Simulation summary

At the linear response in r²SCAN level, ZnTi4ScB4N in Pmmm, no. 47 shows an electron-phonon coupling constant λ of 0.24.